Sn<sub>2</sub>NiInPd (P3m1), constrained to the PdAuNiSn<sub>2</sub> lattice by HSE06 -> lowest optical phonon at the zone centre (negative if imaginary) 76.44 cm⁻¹